Calculated properties

monoclinic hafnia (P21/c), yttrium-fluorine pair (YHf–FO) by HSE (remark: the host may rearrange around Y_Hf(+1)) → complex binding energy for Fermi level at the host's own trapped hole's level (energy released on pairing) 0.13 eV
monoclinic gallium(III) oxide, beryllium-beryllium pair (BeGa–BeGa) by HSE (remark: the host may rearrange around Be_Ga–Be_Ga(+1)) → complex binding energy for (Be(Ga)-Be(Ga))[+] formed from Be(Ga)[0] + Be(Ga)[+] (energy released on pairing) 0.41 eV